First-principles data

Calculations on VSbO4 (I41md) with r2SCAN yield a K/G of 1.97, a longitudinal wave speed c_L of 7.84 km/s, a transverse acoustic velocity of 4.31 km/s, a mean sound speed of 4.81 km/s, a θ_Debye of 643 K and a κ_min of 1.9 W m⁻¹ K⁻¹.

With r2SCAN, we obtain for La3Pt2ZnIn3 (P-62m) (remark: metallic, and in good metals electrons carry most of the heat) a K/G of 2.22, a longitudinal wave speed c_L of 3.76 km/s, a transverse acoustic velocity of 1.99 km/s, a mean sound speed of 2.23 km/s, a θ_Debye of 229 K and a κ_min of 0.52 W m⁻¹ K⁻¹.

With r2SCAN, we obtain for Ba3Er2Cu2PtO10 (C2/m, no. 12) a K/G of 2.09, a longitudinal wave speed c_L of 4.97 km/s, a transverse acoustic velocity of 2.68 km/s, a mean sound speed of 3.00 km/s, a θ_Debye of 369 K and a κ_min of 0.98 W m⁻¹ K⁻¹.

With r2SCAN, we obtain for Si (P2221, no. 17) a K/G of 1.51, a longitudinal wave speed c_L of 8.68 km/s, a transverse acoustic velocity of 5.14 km/s, a mean sound speed of 5.70 km/s, a θ_Debye of 617 K and a κ_min of 1.4 W m⁻¹ K⁻¹. As measured, Si (Fd-3m) has a transverse speed of sound of 5.41 km/s. As measured, Si (cubic, Fd-3m) has a longitudinal speed of sound of 9 km/s. As measured, Si (phase not stated) has a Debye temperature of 645 K (listed as high-temperature value).

Calculations on Sc3HfZr4N8 (R-3m) with r2SCAN (remark: metallic, and in good metals electrons carry most of the heat) yield a K/G of 1.39, a longitudinal wave speed c_L of 8.29 km/s, a transverse acoustic velocity of 5.02 km/s, a mean sound speed of 5.55 km/s, a θ_Debye of 727 K and a κ_min of 2.0 W m⁻¹ K⁻¹.

Calculations on Ca3Pt2Ga2 (Pbcm, no. 57) with r2SCAN (remark: metallic, and in good metals electrons carry most of the heat) yield a K/G of 2.10, a longitudinal wave speed c_L of 4.01 km/s, a transverse acoustic velocity of 2.16 km/s, a mean sound speed of 2.41 km/s, a θ_Debye of 255 K and a κ_min of 0.58 W m⁻¹ K⁻¹.

Calculations on C8H8CdN4S2 (C2/c, no. 15) with r²SCAN+rVV10 yield a K/G of 2.83, a longitudinal wave speed c_L of 3.68 km/s, a transverse acoustic velocity of 1.80 km/s, a mean sound speed of 2.02 km/s, a θ_Debye of 265 K and a κ_min of 0.78 W m⁻¹ K⁻¹.

With r2SCAN, we obtain for Y4Ru2CuZn (R-3m, no. 166) (remark: metallic, and in good metals electrons carry most of the heat) a K/G of 2.60, a longitudinal wave speed c_L of 4.54 km/s, a transverse acoustic velocity of 2.29 km/s, a mean sound speed of 2.57 km/s, a θ_Debye of 280 K and a κ_min of 0.68 W m⁻¹ K⁻¹.